Simulation summary

compound	space group	functional	result
ZrNi2In5	I4/mmm	SOGGA	cell volume (Z = 2) 289.6 Å³; volume per atom 18.10 Å³
rhombohedral K3MoO4F	R3m, No. 160	r²SCAN	cell volume (hexagonal axes, Z = 3) 490.3 Å³
2H-SnS2	-	r2SCAN+rVV10	cell volume (Z = 1) 69.05 Å³; volume per atom 23.02 Å³
monoclinic PdCu5Sn2	Pm, No. 6	r²SCAN	cell volume 115.3 Å³; number of atoms in the cell 8
cubic Co4N	Pm-3m, No. 221	vdW-DF-cx	cell volume (5 atoms) 50.38 Å³; volume per atom 10.08 Å³
Cu12Sn2SiGe	Fmm2	AM05	cell volume (64 atoms) 820.9 Å³; volume per atom 12.83 Å³
chalcopyrite CdGeAs2	-	r²SCAN	cell volume 404.2 Å³; number of atoms in the cell 16
rhombohedral KNbO3	R3m	GGA-PBEsol	cell volume (hexagonal axes, Z = 3) 192.4 Å³
tetragonal Na2CuN	P4/mmm, No. 123	GGA-PBEsol	cell volume 83.75 Å³; number of atoms in the cell 4; volume per atom 20.94 Å³
monoclinic Sr4MgZnSb3As	Cm, No. 8	GGA-PBEsol	cell volume (20 atoms) 619.6 Å³
trigonal PbBeZn2Se4	P3m1, No. 156	HSE	cell volume 196.7 Å³; number of atoms in the cell 8
Sc2SnTe	I-42d	GGA-PBEsol	cell volume (Z = 4) 551.9 Å³
Y3Ag2Sn4	C2/m	r²SCAN	cell volume 447.7 Å³; number of atoms in the cell 18
monoclinic C8H18N2S4	C2/m, No. 12	r2SCAN+D3(BJ)	cell volume 685.1 Å³; number of formula units Z 2
H7P3O5Cl2	P1	r2SCAN+D4	cell volume 231.7 Å³; number of atoms in the cell 17
rhombohedral LaAuO	R-3m, No. 166	r²SCAN	cell volume (hexagonal axes, Z = 6) 382.5 Å³